Task: estimate the GGA-PBEsol result for Bi2GaLaO6 [R3].
Answer: volume of the conventional unit cell (hexagonal axes) 439.0 Å³ and number of atoms in the cell 30

Q: What does r2SCAN+rVV10 give for CdI6Sn2 [C2/m]?
A: The volume of the conventional unit cell (18 atoms) is 706.9 Å³.

Q: What does r²SCAN give for Ba6Hf5O18Pt [R-3m]?
A: The volume of the conventional unit cell (hexagonal axes) is 1343 Å³ and the number of formula units Z is 3.

Q: What does r²SCAN give for O10Sr4Ti3 [I4/mmm]?
A: The volume of the conventional unit cell is 429.1 Å³ and the number of atoms in the cell is 34.

Q: What does GGA-PBEsol give for L12 GeNi3?
A: The volume of the conventional unit cell is 43.93 Å³ and the number of atoms in the cell is 4.

Q: What does GGA-PBEsol give for Ge4N4OS [Cm]?
A: The volume of the conventional unit cell is 291.1 Å³, the number of formula units Z is 2 and the volume per atom is 14.55 Å³.

Task: estimate the rev-vdW-DF2 result for CdSnO2 [P4mm].
Answer: volume of the conventional unit cell (4 atoms) 69.61 Å³

Task: estimate the PBE+D3 result for CuAu-ordered In0.5Ga0.5Sb [P-4m2].
Answer: volume of the conventional unit cell 130.7 Å³, number of atoms in the cell 4 and volume per atom 32.67 Å³

Q: What does GGA-PBEsol give for AgAs2La [P4/nmm]?
A: The volume of the conventional unit cell is 173.8 Å³, the number of formula units Z is 2 and the volume per atom is 21.72 Å³.

Task: estimate the GGA-PBE result for rock-salt HfN [Fm-3m].
Answer: volume of the conventional unit cell (Z = 4) 93.25 Å³

Q: What does r²SCAN give for BeZnSi2As4 [I-42m]?
A: The volume of the conventional unit cell (16 atoms) is 321.3 Å³.

Q: What does r2SCAN+D4 give for ClH2P [Cmc2_1]?
A: The volume of the conventional unit cell is 282.1 Å³, the number of atoms in the cell is 16 and the volume per atom is 17.63 Å³.

Q: What does PET-MAD-S 1.6 (machine-learned potential) give for YAg2In [I4/mmm]?
A: The volume of the conventional unit cell (Z = 2) is 168.4 Å³.

Q: What does PET-OMAD-S (machine-learned potential) give for Al2Ir [P4/mmm]?
A: The volume of the conventional unit cell is 50.59 Å³ and the number of formula units Z is 1.

Q: What does r2SCAN+rVV10 give for C8H2O4F4·2H2O [P21/c]?
A: The volume of the conventional unit cell (Z = 2) is 455.0 Å³ and the volume per atom is 9.480 Å³.

Task: estimate the SCAN+rVV10 result for AtBr3 [Cmc2_1].
Answer: volume of the conventional unit cell 559.2 Å³ and number of formula units Z 4

Task: estimate the r²SCAN result for Sr2Pd2In [C2/c].
Answer: volume of the conventional unit cell 514.0 Å³ and number of formula units Z 4

Task: estimate the r²SCAN result for Ni4P4Y3 [Immm].
Answer: volume of the conventional unit cell (22 atoms) 339.7 Å³ and volume per atom 15.44 Å³

Q: What does r²SCAN give for Fe3Mn3PSi2 [P-62m]?
A: The volume of the conventional unit cell is 105.9 Å³, the number of atoms in the cell is 9 and the volume per atom is 11.77 Å³.

Q: What does r2SCAN+D3(BJ) give for NaCa2PO [P4/mmm]?
A: The volume of the conventional unit cell (5 atoms) is 92.41 Å³.

Task: estimate the r²SCAN result for Al2MgO6Sn [R32].
Answer: volume of the conventional unit cell (hexagonal axes, 30 atoms) 285.6 Å³

Q: What does MACE-MPA-0 (machine-learned potential) give for AsCuGeSe [R3m]?
A: The volume of the conventional unit cell (hexagonal axes) is 269.2 Å³ and the number of formula units Z is 3.

Task: estimate the GGA-PBEsol result for Al2BIr2La [P4/mmm].
Answer: volume of the conventional unit cell 99.27 Å³ and number of formula units Z 1

Q: What does MACE-MPA-0 (machine-learned potential) give for Cd3MnO4 [Pmmm] (remark: not the ground state)?
A: The volume of the conventional unit cell is 105.2 Å³ and the number of formula units Z is 1.

Q: What does r²SCAN give for NiZn15 [P-6m2]?
A: The volume of the conventional unit cell is 217.9 Å³ and the number of formula units Z is 1.

Task: estimate the B3PW91 result for Ca6Sn2NF [Fm-3m].
Answer: volume of the conventional unit cell 948.5 Å³ and number of atoms in the cell 40

Q: What does PET-OMAD-S (machine-learned potential) give for C3Mo2V2 [R3m]?
A: The volume of the conventional unit cell (hexagonal axes, 21 atoms) is 215.6 Å³ and the volume per atom is 10.26 Å³.

Task: estimate the PET-OMAD-S (machine-learned potential) result for K2PtBr6 [P4/mnc].
Answer: volume of the conventional unit cell (Z = 2) 535.7 Å³

Task: estimate the r2SCAN+D3(BJ) result for MoSe2Te2W [Cm].
Answer: volume of the conventional unit cell (12 atoms) 279.1 Å³

Q: What does PET-OMAD-S+D3(BJ) (machine-learned potential) give for BiS3Sb [Cm]?
A: The volume of the conventional unit cell is 445.5 Å³ and the number of formula units Z is 4.

Q: What does r²SCAN give for CoPtV [Cmcm]?
A: The volume of the conventional unit cell (Z = 4) is 158.0 Å³ and the volume per atom is 13.17 Å³.

Task: estimate the r²SCAN result for Ga2Sb2Sr [P2/m].
Answer: volume of the conventional unit cell (20 atoms) 589.8 Å³ and volume per atom 29.49 Å³